FeNi5 in Cmmm, (131)-oriented surface, terminated by FeNi5 over FeNi5 by r2SCAN => magnetic moment within the atomic spheres of the uppermost Ni atoms 0.83 μ_B, magnetic moment within the atomic spheres of the uppermost Fe atoms 3.23 μ_B
VP2O7 in P2_1, (100)-oriented surface, terminated by O over O by r²SCAN+U => magnetic moment within the atomic spheres of the uppermost V atoms 0.74 μ_B
BaCuO2(O2) in P-1, (001)-oriented surface, terminated by O over BaO by r2SCAN => magnetic moment within the atomic spheres of the uppermost O atoms 0.36 μ_B
CoSb2S2O4F12 in P-1, (001)-oriented surface, terminated by F over F and O by r²SCAN+U+rVV10 => magnetic moment within the atomic spheres of the uppermost Co atoms 2.65 μ_B
Ca2MnTa2O8 in C2/c, (110)-oriented surface, terminated by CaO over O by r²SCAN+U => magnetic moment within the atomic spheres of the uppermost Mn atoms 3.96 μ_B
orthorhombic BiFeO3, (010)-oriented surface, terminated by half a layer of BiO over O by r²SCAN+U => magnetic moment within the atomic spheres of the uppermost Fe atoms 3.73 μ_B